{"formula": "IrNbS4", "sg": "Pmn21", "case": "for T = 600 K", "xc": "r2SCAN+rVV10", "50% quantile of the κL-weighted phonon frequency distribution for a 100 nm grain size [1/cm]": 76, "90% quantile of the κL-weighted phonon frequency distribution for a 100 nm grain size [1/cm]": 153}